When SnZnLa [No. 194] is calculated with HSE06 + SOC, the undoped electrical conductivity over relaxation time along the a axis at room temperature is 83 ×10¹⁸ per Ω m s, the undoped electrical conductivity over relaxation time along the a axis at 600 K is 84 ×10¹⁸ per Ω m s, the undoped electrical conductivity over relaxation time along the a axis at 900 K is 86 ×10¹⁸ per Ω m s, the intrinsic electrical conductivity in the c direction divided by the relaxation time at room temperature is 44 ×10¹⁸ per Ω m s, the intrinsic electrical conductivity in the c direction divided by the relaxation time at 600 K is 43 ×10¹⁸ per Ω m s and the intrinsic electrical conductivity in the c direction divided by the relaxation time at 900 K is 42 ×10¹⁸ per Ω m s. When C17H11N5O2 [No. 2] is calculated with r²SCAN+rVV10, the 2p-projected electron count per C site in the occupied bands is 2.7, the normalized first moment of the occupied C 2p projected density of states about the VBM is -5.15 eV, the 1s-projected electron count per H site in the occupied bands is 0.7, the normalized first moment of the occupied H 1s projected density of states about the VBM is -6.06 eV, the 2p-projected electron count per O site in the occupied bands is 4.4 and the normalized first moment of the occupied O 2p projected density of states about the VBM is -3.87 eV.